r2SCAN meta-GGA predicts that MgCa₂N₂ (Cmc2₁, no. 36) has a crystal density of 2.98 g cm⁻³, an energy above the convex hull of competing phases of 58 meV per atom and an atomisation energy per atom of 4.00 eV per atom.
HSE06 hybrid DFT predicts that a P vacancy (VP) in AlSr₂GeP (P2₁/m, no. 11) (remark: further charges may be stable) has a (+1/0) level relative to the valence band maximum of 0.67 eV and a (+1/0) level's depth below the conduction band minimum of 0.02 eV.
r2SCAN meta-GGA predicts that Mg2SiSe4 (Pnma) has a one-dimensional root-mean-square displacement of magnesium at 0 K of 6.4 pm, a one-dimensional root-mean-square displacement of magnesium at 300 K of 12.1 pm, a one-dimensional root-mean-square displacement of silicon at 0 K of 4.9 pm, a one-dimensional root-mean-square displacement of silicon at 300 K of 9.4 pm, a one-dimensional root-mean-square displacement of selenium at 0 K of 4.4 pm and a one-dimensional root-mean-square displacement of selenium at 300 K of 10.0 pm.
r2SCAN meta-GGA predicts that SnCu₄Sr₂Sb₃ (P4̄m2, no. 115) has a Poisson ratio (ν) of 0.33, a crystal density of 6.81 g cm⁻³ and a B of 66.8 GPa.
r2SCAN with HSE06 band edges predicts that the P self-interstitial (Pᵢ) in ordered Ga₀.₇₅Al₀.₂₅P (I4̄2m, no. 121) (Δμ at the growth limit of lowest defect ΔHf) has an E_form at the VBM (q = +1) of 2.45 eV, an E_form at the VBM (q = 0) of 3.57 eV and an E_form at the VBM (q = -1) of 4.86 eV.
HSE06 hybrid DFT predicts that Zn₂BaSi₂ (I4/mmm, no. 139) has an average DOS within approximately ±0.4 eV of the Fermi level of 0.149 states/eV per atom.
r2SCAN+rVV10 predicts that Ba2SrSnO (Imma) has an imaginary part of the dielectric constant due to interband transitions at 3 eV of 8.8 and an imaginary part of the dielectric constant due to interband transitions at 5 eV of 5.7.
PBEsol+U predicts that Ru₂CaO₆ (P3̄1m, no. 162) has a frequency of the strongest IR mode of 484 cm⁻¹, a band strength A of the most intense IR absorption of 9291 km/mol, a sum of infrared (IR) band intensities of 12423 km/mol and a frequency of the highest polar LO mode of 670 cm⁻¹.
r2SCAN meta-GGA gives GaAgBaF₆ (P312, no. 149) a mean Bader basin volume V_Bader of Ag of 20.8 Å3, a mean Bader basin volume V_Bader of Ba of 26.9 Å3, a mean Bader basin volume V_Bader of Ga of 6.5 Å3 and a mean Bader basin volume V_Bader of F of 15.8 Å3.
r2SCAN meta-GGA predicts that Zn2AsN3 (Cmc21) (temperature: 300) has a κph ∥ c (300 K, BTE, r2SCAN) of 40.33 W/(m·K) and a r2SCAN gain in phonon thermal conductivity at 300 K with all elements monoisotopic of 4.1 %.
r2SCAN+rVV10 predicts that CuNi3O4 (Fmmm) has a formation energy of -1.01 eV per atom.
PBE0 predicts that Sc₂Ba₂O₅ (Pbam, no. 55) has a total (electronic + ionic) dielectric constant of 17.9.
r2SCAN+U gives V₂NiBiO₈ (P3̄m1, no. 164) a conduction-band effective mass parallel to the ab plane of 16 m_0 and an electron effective mass me* along the c direction of 2.3 m_0.
r2SCAN meta-GGA gives HgZnCuBSe₄ (C2, no. 5) a cell volume per atom of 21.0 Å³ per atom.
r2SCAN meta-GGA predicts that La/Nb site exchange in Nb₃LaO₉ (C2/m, no. 12) (charge: 0) (remark: Another defect let the crystal relax to a form that is 3 meV per atom lower, so the crystal is unstable at 0 K) has a ΔE for site exchange of a nearby atom pair of 2.69 eV.
r2SCAN + SOC gives GaAl4P5 (Imm2) a thermoelectric power of the undoped crystal parallel to the a axis at 900 K of -203 μV/K, a Seebeck coefficient Sb of the undoped material at 900 K of -310 μV/K and a Sc (undoped, 900 K) of -278 μV/K.
r2SCAN meta-GGA predicts that InHgCsF₆ (Imma, no. 74) has an EFG Vzz (Cs) of -2.33 ×10²¹ V/m², an EFG asymmetry parameter η at the Cs site of 0.91, a Cs quadrupolar coupling constant CQ (absolute value) of 0.193 MHz, a highest-frequency Cs NQR line of 0.038 MHz, an EFG Vzz (In) of 7.00 ×10²¹ V/m² and an EFG asymmetry parameter η at the In site of 0.06.
DFT (PBEsol) predicts that SnBi₂PbO₆ (R3, no. 146) has an a of 5.991 Å, a c-axis lattice parameter of 15.12 Å, a crystal density of 8.906 g cm⁻³ and an average nearest-neighbour interatomic distance of 2.182 Å.
r2SCAN+rVV10 with HSE06 band edges predicts that the Ga self-interstitial (Gaᵢ) in chalcopyrite GaAgSe₂ (Δμ at the growth limit of lowest defect ΔHf) (remark: further charges may be stable) has a defect formation energy with EF halfway between the VBM and CBM of 2.38 eV.
r2SCAN shifted to the HSE06 gap + SOC predicts that Bi₇O₅F₁₁ (C2, no. 5) has a refractive index along the b axis at 589 nm of 2.02, a real part of the refractive index at 589 nm with the electric field 12° off the a axis of 2.08 and an index of refraction at 589 nm for light polarized 18° from the c-axis of 2.15.
r2SCAN meta-GGA predicts that Yb (Im3̄m, no. 229) has an unscreened Drude plasma frequency ħω_p of 2.93 eV, a lowest bulk plasmon energy of 8.29 eV, a plasmonic quality factor −ε1/ε2 at 633 nm of 0.35, an absorptance averaged over the solar spectrum in the opaque limit of 37 %, a light transmittance τv of a 10 nm layer of 27 % and a ⟨ε2^inter⟩ (800–2500 nm) of 37.
r2SCAN+rVV10 shifted to the HSE06 gap gives Ag₂RbCl₃ (Immm, no. 71) a n∞ of 1.83, an ion-clamped dielectric constant of 3.36, a refractive index at a wavelength of 589 nm of 1.87, a long-wavelength birefringence of 0.084, a birefringence at a wavelength of 589 nm of 0.097 and an Abbe no. of 30.
HSE06 hybrid DFT predicts that a (011) slab of Na₂TmWO₈P (Ibca, no. 73) (outermost layer Na, subsurface Tm, from the bulk band edges) (remark: 4f levels left out) has a surface electron affinity χ of 0.71 eV.
optB88-vdW gives Ba₂F₅ (Ibam, no. 72) a cell volume per atom of 17.4 Å³ per atom.